First-principles data

Formula & Space group & System & Theory & Remark & Result \\
\hline
Hf4PdCuP2 & Pm & - & r2SCAN & - & distance to the convex hull 79 meV per atom; E_coh per atom 5.94 eV/atom; N(EF) 0.51 per eV per atom; unrenormalized Sommerfeld coefficient γ0 9.52 mJ/(mol K²); theoretical density 11.52 g/cm³; SOC-corrected formation energy -0.911 eV/atom \\
olivine-type Mn2SnSe4 & - & - & r2SCAN+rVV10 & - & phonon contribution to the entropy (T = 50 K) 39.9 J/(mol K); phonon contribution to the entropy (T = 100 K) 109.2 J/(mol K); phonon contribution to the entropy (T = 200 K) 210.0 J/(mol K); phonon contribution to the entropy (T = 298 K) 275.1 J/(mol K); phonon contribution to the entropy (T = 600 K) 394.8 J/(mol K); phonon contribution to the entropy (T = 1000 K) 483.0 J/(mol K) \\
Na4CuHgO3 & P4/mmm & double counting: following, bands: pbesol, kelvin: 600 & PBEsol+DMFT at 600 K & - & percentage of magnetic-ion-derived states at the poorer edge of the DMFT gap Eg, reported as 0 if Eg is zero or set by a wide band 0.00 %; electronic heat capacity coefficient by DMFT 6.3 mJ/(mol K²) \\
TaAu3 & P4/mmm & - & PBEsol & - & lowest optical phonon frequency at Γ (imaginary shown as negative) 66.30 cm^-1; orientation-averaged linear thermal expansion coefficient αL(300 K) 10.91 ppm/K; heat-capacity-weighted average of the mode Grüneisen parameters at 300 K 2.581; isobaric heat capacity Cp at T = 300 K 101.48 J/(mol K); entropy (298.15 K) 176.00 J/(mol K) \\
TiIn & P4/mmm & lattice parameters set to MnIn values & PBEsol+DMFT & - & electronic heat capacity coefficient 4.288 mJ/(mol K²) \\
Ba2CuAuO4 & P4/mmm & -3% biaxial strain in (100), no Poisson relaxation & PBEsol+DMFT & - & electronic heat capacity coefficient 19.344 mJ/(mol K²) \\
FeVO4 & Cmcm & - & r2SCAN+U & - & CV,m at 50 K 11.4 J/(mol K); CV,m at 100 K 41.4 J/(mol K); CV,m at 200 K 85.8 J/(mol K); CV,m at 298 K 109.2 J/(mol K); CV,m at 600 K 135.6 J/(mol K); CV,m at 1000 K 144.0 J/(mol K) \\
DyPt2Ge2 & P4/nmm & - & r2SCAN & 4f levels left out & distance to the convex hull 16 meV per atom; N(EF) 0.51 per eV per atom; unrenormalized Sommerfeld coefficient γ0 6.00 mJ/(mol K²); theoretical density 12.63 g/cm³; SOC-corrected formation energy -0.910 eV/atom \\
Pt3Cu3Ga2 & Pmmm & - & r2SCAN & - & distance to the convex hull 26 meV per atom; E_coh per atom 4.72 eV/atom; N(EF) 0.23 per eV per atom; unrenormalized Sommerfeld coefficient γ0 4.32 mJ/(mol K²); theoretical density 13.98 g/cm³; SOC-corrected formation energy -0.404 eV/atom \\
CsBaPS4 & Pnma & - & r2SCAN+rVV10 & - & phonon contribution to the entropy (T = 50 K) 42.7 J/(mol K); phonon contribution to the entropy (T = 100 K) 100.8 J/(mol K); phonon contribution to the entropy (T = 200 K) 185.5 J/(mol K); phonon contribution to the entropy (T = 298 K) 244.3 J/(mol K); phonon contribution to the entropy (T = 600 K) 358.4 J/(mol K); phonon contribution to the entropy (T = 1000 K) 445.9 J/(mol K) \\
MgTi5Ga3 & P63/mcm & - & r2SCAN+DMFT at 600 K with a fixed double counting & - & percentage of magnetic-ion-derived states at the poorer edge of the DMFT gap Eg, reported as 0 if Eg is zero or set by a wide band 0.00 %; electronic heat capacity coefficient by DMFT 22.5 mJ/(mol K²) \\
NiPtSbO6 & P42nm & - & r2SCAN+U & - & distance to the convex hull 30 meV per atom; N(EF) 0.21 per eV per atom; unrenormalized Sommerfeld coefficient γ0 4.50 mJ/(mol K²); theoretical density 7.98 g/cm³; SOC-corrected formation energy -1.169 eV/atom \\